FeV7 (space group I4/mmm); r2SCAN with spin–orbit coupling; MAE per unit volume: -0.12 MJ/m³; E_MAE: -0.037 meV per magnetic atom
AlAu6Zr (space group P4/mmm); GGA-PBEsol; incompressibility: 158 GPa
Ge2HfTa2Zr (space group I4mm); r²SCAN; calculated electronic band gap E_g with SOC included: 0.00 eV
CdHgSe4Zn2 (space group Cm); HSE; cell length a: 15.48 Å; b-axis length: 4.178 Å; c-axis lattice parameter: 7.276 Å; ρ: 6.047 g/cm^3; average nearest-neighbor distance: 2.522 Å; lattice angle β of the conventional cell: 117.6 deg
CoFeGe2Sr (space group I-4m2); r²SCAN; magnitude of e²qQ/h at the Ge site: 56.8 MHz; max. NQR freq. (Ge): 9.37 MHz
Ba3CuO9Sb2 (space group C2/m); r2SCAN+U; absolute local spin moment on Cu including SOC: 0.75 μ_B
C3Ho2Mo2 (space group C2/m); r²SCAN; imaginary dielectric function ε_2 (interband only) at 3 eV: 8.7; imaginary dielectric function ε_2 (interband only) at 5 eV: 10
GaPd (space group P213), electron carriers; HSE06 with spin–orbit coupling; Seebeck coefficient (1e+18 cm⁻³ doping, 900 K): 23 uV/K; Seebeck coefficient (1e+19 cm⁻³ doping, 900 K): 23 uV/K; Seebeck coefficient (1e+20 cm⁻³ doping, 900 K): 22 uV/K; Seebeck coefficient (1e+21 cm⁻³ doping, 900 K): 21 uV/K
AgAsBa (space group P-6m2); LDA; Debye temperature derived from elastic moduli: 246.3 K
C9H20N2O4 (space group P21); r2SCAN with spin–orbit coupling; VB spin splitting: 1 meV; conduction-band spin splitting Δ_c: 0.00 meV
BiInS3 (space group P21/m), electron carriers; HSE06 with spin–orbit coupling; Seebeck coefficient (1e+18 cm⁻³ doping, 300 K): -393 uV/K; Seebeck coefficient (1e+19 cm⁻³ doping, 300 K): -205 uV/K; Seebeck coefficient (1e+20 cm⁻³ doping, 300 K): -74 uV/K; Seebeck coefficient (1e+21 cm⁻³ doping, 300 K): -16 uV/K
NbNi4Rh (space group F-43m); r²SCAN; imaginary dielectric function ε_2 (interband only) at 3 eV: 22; imaginary dielectric function ε_2 (interband only) at 5 eV: 7.0